Calculated properties

Pb₃S₂Te₃Zn₂ [Cm, no. 8] by PBEsol => bulk elastic modulus 25 GPa
lead zirconium titanium oxide (Pb₂ZrTiO₆) [R3m, no. 160], vacant lead site, site 3a at 0 0 0, in the growth that favours it most by r2SCAN with HSE06 band edges (remark: further charges may be stable) => formation energy (EF = Eg/2) 0.17 eV
Br₄GeSr₄ [C2/m, no. 12] by r2SCAN+rVV10 => E above hull 6 meV/atom, cohesive energy 3.81 eV atom⁻¹, ρ_calc 3.86 g/cm3
ISe₄Sn₄ [I4/m, no. 87] by the RPA on the rivals' mixture (on r2SCAN's orbitals) => ΔE_RPA relative to the competing phase mixture 72 meV/atom